Simulation summary

| Formula | Symmetry | Theory | Electronic specific heat coefficient [mJ/(mol K²)] |
|---|---|---|---|
| V₃C | #62 | PBEsol+DMFT | 10.216 |
| Ir₄W₃MoZr₄Hf₄ | #215 | PBEsol+DMFT | 33.18 |